* amorphous B47N41C7H5 at 2.951 g/cm³: r2SCAN+rVV10 (remark: a learned potential made the glass) vibrational entropy at 300 K 0.631 k_B per atom, zero-point energy 156 meV/atom
* a-Ge46Te41Se13 (at.%): r2SCAN+rVV10 (remark: a learned potential made the glass) vibrational entropy at 300 K 5.36 k_B per atom, zero-point energy 22.0 meV/atom
* NaBr·2H2O [P21/c]: r2SCAN+rVV10 vibrational entropy (50 K) 21.6 J/(mol K), vibrational entropy (100 K) 57.6 J/(mol K), vibrational entropy (200 K) 118.4 J/(mol K), vibrational entropy (298 K) 164.8 J/(mol K), vibrational entropy (600 K) 260.8 J/(mol K), vibrational entropy (1000 K) 340.0 J/(mol K) [observed: standard entropy 176 J/(mol K) for NaBr(H2O)2 (monoclinic, 298 K)]
* Cr5Ir6Ga [Immm]: r²SCAN energy above hull 0.0 meV/atom, cohesive energy 5.54 eV/atom, states at Fermi level 0.87 per eV per atom, unenhanced Sommerfeld coefficient 24.6 mJ/(mol K²), density 15 g/cm³, formation energy with spin-orbit coupling -0.283 eV/atom
* hexagonal Y3Mg3RhIrCu [P-6, No. 174]: r²SCAN energy above hull 0.0 meV/atom, cohesive energy 4.30 eV/atom, states at Fermi level 0.63 per eV per atom, unenhanced Sommerfeld coefficient 13.32 mJ/(mol K²), density 6.23 g/cm³, formation energy with spin-orbit coupling -0.522 eV/atom
* monoclinic Ti8Mo2Mn [C2/m, No. 12]: r²SCAN energy above hull 26 meV/atom, cohesive energy 4.77 eV/atom, states at Fermi level 1.05 per eV per atom, unenhanced Sommerfeld coefficient 27.1 mJ/(mol K²), density 5.75 g/cm³
* BiMg2O2(PO4) [Pnma]: r²SCAN vibrational entropy (50 K) 15 J/(mol K), vibrational entropy (100 K) 47 J/(mol K), vibrational entropy (200 K) 118 J/(mol K), vibrational entropy (298 K) 180 J/(mol K), vibrational entropy (600 K) 321 J/(mol K), vibrational entropy (1000 K) 439 J/(mol K)
* monoclinic YTa3N6 [P21/m, No. 11]: r2SCAN+rVV10, harmonic ratio of the lowest phonon gap's upper edge to its lower (1 if there is no gap) by r2SCAN 1, zero-point energy by r2SCAN 71.7 meV per atom, vibrational entropy at 298 K by r2SCAN 194 J/(mol K)
* ZnIr2Se4 [Fd-3m]: r²SCAN vibrational entropy (50 K) 18.9 J/(mol K), vibrational entropy (100 K) 69.3 J/(mol K), vibrational entropy (200 K) 161.0 J/(mol K), vibrational entropy (298 K) 224.0 J/(mol K), vibrational entropy (600 K) 341.6 J/(mol K), vibrational entropy (1000 K) 429.8 J/(mol K)
* PtP2O6 [Pmna]: r²SCAN vibrational entropy (50 K) 14.4 J/(mol K), vibrational entropy (100 K) 39.6 J/(mol K), vibrational entropy (200 K) 93.6 J/(mol K), vibrational entropy (298 K) 142.2 J/(mol K), vibrational entropy (600 K) 258.3 J/(mol K), vibrational entropy (1000 K) 360.9 J/(mol K)
* monoclinic Ba2TiO4 [P21/c, No. 14]: r²SCAN vibrational entropy (50 K) 23.1 J/(mol K), vibrational entropy (100 K) 66.5 J/(mol K), vibrational entropy (200 K) 139.3 J/(mol K), vibrational entropy (298 K) 193.2 J/(mol K), vibrational entropy (600 K) 301.7 J/(mol K), vibrational entropy (1000 K) 387.8 J/(mol K) [observed: standard entropy 47 cal/(mol K) (298.16 K, low-temperature calorimetry)]
* zinc-blende CoN, -4.5% [110] uniaxial strain: PBEsol+DMFT electronic heat capacity coefficient γ 4.966 mJ/(mol K²)